DFT results

DFT-r2SCAN predicts that TiTaSn4 (I4/mcm) has an interband ε2 (0.5 eV) of 45, an interband ε2 (0.75 eV) of 48, an interband ε2 (1 eV) of 39, an interband ε2 (1.25 eV) of 28, an interband ε2 (1.5 eV) of 24 and an interband ε2 (2 eV) of 18. DFT-r2SCAN predicts that SrCu3Zn2 (Cmcm) has an interband ε2 (3 eV) of 5.6 and an interband ε2 (5 eV) of 4.0. DFT-r2SCAN gives TiRhPtZn (I-4m2) an interband ε2 (0.5 eV) of 21, an interband ε2 (0.75 eV) of 22, an interband ε2 (1 eV) of 17, an interband ε2 (1.25 eV) of 18, an interband ε2 (1.5 eV) of 21 and an interband ε2 (2 eV) of 28. DFT-r2SCAN gives Pd7Al2Si2 (Imm2) an interband ε2 (3 eV) of 13 and an interband ε2 (5 eV) of 6.4. DFT-r2SCAN predicts that Pd4AuAs (C2/m) has an interband ε2 (0.5 eV) of 75, an interband ε2 (0.75 eV) of 62, an interband ε2 (1 eV) of 47, an interband ε2 (1.25 eV) of 37, an interband ε2 (1.5 eV) of 30 and an interband ε2 (2 eV) of 20. DFT-r2SCAN gives ordered Hf0.5Ti0.5Ta7 (Cmmm) an interband ε2 (3 eV) of 13 and an interband ε2 (5 eV) of 15. DFT-r2SCAN predicts that CuIn4 (P4/mmm) has an interband ε2 (0.5 eV) of 98, an interband ε2 (0.75 eV) of 59, an interband ε2 (1 eV) of 46, an interband ε2 (1.25 eV) of 38, an interband ε2 (1.5 eV) of 40 and an interband ε2 (2 eV) of 20. DFT-r2SCAN gives ScRuIn (Cmcm) an interband ε2 (3 eV) of 18 and an interband ε2 (5 eV) of 9.7. DFT-r2SCAN gives CuZnAl2 (R-3m) an interband ε2 (3 eV) of 16 and an interband ε2 (5 eV) of 4.1. DFT-r2SCAN predicts that CaHf4Rh5 (P4/mmm) has an interband ε2 (0.5 eV) of 98, an interband ε2 (0.75 eV) of 56, an interband ε2 (1 eV) of 27, an interband ε2 (1.25 eV) of 15, an interband ε2 (1.5 eV) of 14 and an interband ε2 (2 eV) of 9.9. DFT-r2SCAN predicts that Ag6GaAl (P4/mmm) has an interband ε2 (0.5 eV) of 40, an interband ε2 (0.75 eV) of 34, an interband ε2 (1 eV) of 21, an interband ε2 (1.25 eV) of 16, an interband ε2 (1.5 eV) of 16 and an interband ε2 (2 eV) of 6.9. DFT-r2SCAN gives SrRh6Sb3As (P-6m2) an interband ε2 (0.5 eV) of 31, an interband ε2 (0.75 eV) of 32, an interband ε2 (1 eV) of 22, an interband ε2 (1.25 eV) of 22, an interband ε2 (1.5 eV) of 22 and an interband ε2 (2 eV) of 22. DFT-r2SCAN gives Sc5Ir6In (Immm) an interband ε2 (3 eV) of 7.5 and an interband ε2 (5 eV) of 17. DFT-r2SCAN predicts that Sc4NbRu5 (P4/mmm) has an interband ε2 (0.5 eV) of 38, an interband ε2 (0.75 eV) of 18, an interband ε2 (1 eV) of 11, an interband ε2 (1.25 eV) of 13, an interband ε2 (1.5 eV) of 19 and an interband ε2 (2 eV) of 16. DFT-r2SCAN gives SrPdZn11 (C2/m) an interband ε2 (3 eV) of 11 and an interband ε2 (5 eV) of 4.4. r2SCAN+rVV10 gives SrHfBi2 (R-3m) an interband ε2 (3 eV) of 12 and an interband ε2 (5 eV) of 10.